compound & symmetry & system & method & result \\
\hline
2H-NbSe₂ & P6₃/mmc, no. 194 & 2D sheet, 1 layer & DFT (LDA) & cleavage energy 0.36 J/m² \\
Hf2ZrNbN4 & I-4m2 & - & DFT (PBEsol) & elastic stiffness coefficient c33 645.4 GPa; elastic stiffness coefficient c44 116.6 GPa; VRH Poisson's ratio 0.263; polycrystalline longitudinal elastic wave velocity v_l 6.797 km s⁻¹; isotropic aggregate V_S 3.853 km s⁻¹; θ_D^el 568.7 K \\
Rb₃VO(CO₃)(O₂)₂ & Cm, no. 8 & - & hybrid DFT (HSE06) & calculated band gap 4.13 eV \\
Ra₂LaI₂Br₅ & P2₁/m, no. 11 & - & r2SCAN+rVV10 & ΔH_f -2.27 eV atom⁻¹ \\